Task: estimate the rev-vdW-DF2 result for monoclinic ZrWMo2Se2Te6 in Pm, #6.
Answer: cell volume V 302.4 Å³, number of atoms in the cell 12 and volume per atom 25.20 Å³

Task: estimate the DFT (r2SCAN) result for rhombohedral Ti8C4N in R-3m, #166.
Answer: cell volume V (hexagonal axes, 39 atoms) 474.2 Å³

Q: What does DFT (r2SCAN) give for tetragonal AuInPd2 in P4mm, #99?
A: The cell volume V (Z = 1) is 68.08 Å³.

Task: estimate the PET-OMat-S (machine-learned potential) result for tetragonal TaAs (tantalum arsenide) in I4_1md, #109.
Answer: cell volume V (Z = 4) 141.1 Å³